1. V3GaC2 [P63/mmc]: r²SCAN bulk modulus K 216 GPa
2. orthorhombic PtPdSe2 [Pmmm, no. 47]: PBEsol bulk modulus K 105 GPa